First-principles data

CuSn2SbTe4 (R3m)
functional: DFT (r2SCAN)
net moment: 0.00 μB/formula unit

Ni<sub>3</sub>Ga<sub>2</sub>GeSi<sub>3</sub> (Cmce, no. 64)
functional: DFT (r2SCAN)
net moment: 0.00 μB/formula unit

ZrTiSe<sub>4</sub> (P2/m, no. 10)
functional: r2SCAN+rVV10
net moment: 0.00 μB/formula unit

Sc<sub>3</sub>RuSi<sub>3</sub> (Pnma, no. 62)
functional: r2SCAN+rVV10
net moment: 0.00 μB/formula unit

ReRh2Pt (P4mm)
functional: DFT (r2SCAN)
remark: the magnetic order is undecided
net moment: 0.3 μB/formula unit

K<sub>2</sub>MgSnSe<sub>4</sub> (I-42m, no. 121)
functional: r2SCAN+rVV10
net moment: 0.00 μB/formula unit

TbSCl (P4/nmm, no. 129)
functional: PBEsol+U
remark: another spin order may be lower
net moment: 5.94 μB/formula unit

BeP<sub>2</sub>O<sub>6</sub> (P4<sub>3</sub>2<sub>1</sub>2, no. 96)
functional: DFT (r2SCAN)
net moment: 0.00 μB/formula unit

Ca3Ni2Ge7 (Cmmm)
functional: DFT (r2SCAN)
net moment: 0.00 μB/formula unit

Sc<sub>2</sub>CrMoN<sub>5</sub> (P3m1, no. 156)
functional: DFT (r2SCAN)
net moment: 0.00 μB/formula unit

Ti<sub>5</sub>SiSb<sub>2</sub> (I4/mcm, no. 140)
functional: DFT (r2SCAN)
net moment: 0.00 μB/formula unit

Ba<sub>2</sub>Sr<sub>2</sub>Ag<sub>2</sub>PbBi<sub>2</sub>Te<sub>6</sub> (R-3m, no. 166)
functional: r2SCAN+rVV10
net moment: 0.00 μB/formula unit